DFT results

At the PET-OMAD-S+D3(BJ) (machine-learned potential) level, defect chalcopyrite ZnGa2S4 (space group I-4, No. 82) shows a unit cell volume of 273.9 Å³ and a number of formula units Z of 2.

According to PBEsol, half-Heusler ZrNiSn (space group F-43m) has a unit cell volume of 223.7 Å³ and a number of atoms in the cell of 12.

At the r2SCAN level, Ta2Mo3Ni (space group R-3m, No. 166) shows a unit cell volume (hexagonal axes, 18 atoms) of 284.5 Å³.

According to r2SCAN+SOC, BaRuCoAs2 (space group I-4m2, No. 119) has a cell volume of 205.0 Å³ and a number of formula units Z of 2.

At the PBEsol level, HfZr3Mo2Si4 (space group Cm) shows a conventional cell volume of 665.3 Å³ and a number of atoms in the cell of 40.

At the rev-vdW-DF2 level, Sn2PtSe6 (space group P-31m, No. 162) shows a unit cell volume (9 atoms) of 229.7 Å³.

At the HSE06 level, V2Ni5Pd (space group I4/mmm, No. 139) shows a cell volume V of 188.3 Å³ and a number of formula units Z of 2.

At the PBE+D3(BJ) level, 2H-WSSe (space group P63mc) shows a volume of the conventional unit cell of 111.4 Å³ and a number of formula units Z of 2.

At the PET-MAD-S 1.6 (machine-learned potential) level, WAlB MAB phase shows a conventional cell volume (12 atoms) of 137.8 Å³.

According to r2SCAN, half-Heusler MgCuSn has a unit-cell volume of 235.3 Å³, a number of atoms in the cell of 12 and a volume per atom of 19.61 Å³.

According to r2SCAN+rVV10, Ag2MnV3S8 (space group P213, No. 198) has a cell volume V of 1034 Å³ and a number of atoms in the cell of 56.

According to PBE, HfTaC2 (space group R-3m, No. 166) has a volume of the conventional unit cell (hexagonal axes) of 142.4 Å³ and a number of atoms in the cell of 12.

At the PET-OMat-S (machine-learned potential) level, Nb2PdPtGe2 (space group Pmc21) shows a unit cell volume of 194.7 Å³, a number of atoms in the cell of 12 and a volume per atom of 16.22 Å³.

At the r2SCAN level, LiBiPd2O4 (space group P4/nmm, No. 129) shows a volume of the unit cell (16 atoms) of 208.2 Å³ and a volume per atom of 13.01 Å³.

According to r2SCAN, CdSnO2 (space group Pmn21, No. 31) has a cell volume V (8 atoms) of 127.8 Å³ and a volume per atom of 15.97 Å³.

According to r2SCAN+D3(BJ)-ATM, InGa2N3 (space group P63mc) has a unit cell volume (Z = 2) of 151.8 Å³.